Formula, Symmetry, System, Method, Remark, Lattice contribution to the c-axis thermal conductivity at room temperature [W/(m·K)]
trigonal Cd1 Mg2 O3, P-3m1, +0.8% biaxial strain in the (10-10) plane, GGA-PBEsol, doubtful, 6.295
tetragonal Ge1 Si2, I41/amd, -1% uniaxial strain along [100], r2SCAN meta-GGA, doubtful: two programs disagree under PBEsol, 52.06